Calculated properties

r2SCAN+U and HSE06 predicts that MgNiAl4O8 (R3m) has a maximum polar-mode LO frequency ω_LO of 847 1/cm. r2SCAN predicts that ordered Ge₀.₅Si₀.₅O₂ (P3₁21, No. 152) has a maximum polar-mode LO frequency ω_LO of 1127 1/cm. r2SCAN gives Sr₂Zn₂O₂TeS (P3m1, No. 156) a maximum polar-mode LO frequency ω_LO of 601 1/cm. r2SCAN predicts that NaZn4As3 (R-3m) has a maximum polar-mode LO frequency ω_LO of 255 1/cm. r2SCAN predicts that K₃NpO₄(OH)₂·2H₂O (P2₁/c, No. 14) has a maximum polar-mode LO frequency ω_LO of 3557 1/cm. r2SCAN and r2SCAN+rVV10 gives Cd₃Te₂S (P3m1, No. 156) a maximum polar-mode LO frequency ω_LO of 284 1/cm. r2SCAN gives Ba₃Al₂N₄ (Pnna, No. 52) a maximum polar-mode LO frequency ω_LO of 716 1/cm.